Simulation summary

Q: What does r2SCAN give for LiZnBe₅BO₈ (No. 111)?
A: The ε_misfit on Ge(001) (best match with symmetry retained) is 0.6 %, the MCIA on the germanium (001) substrate for mismatch up to 2% is 16 Å², the misfit strain ε on Ge(001) (optimal simple match with symmetry preserved) is 0.6 % and the misfit strain for the best simple lattice match to Ge(001) is 0.6 %.